DFT results

As4CdIn2Sn (I-42m, #121)
functional: rev-vdW-DF2
volume: 29.7 Å³/atom

Cl5Np2O2 (Cmmm, #65)
functional: r²SCAN+rVV10
volume: 25.8 Å³/atom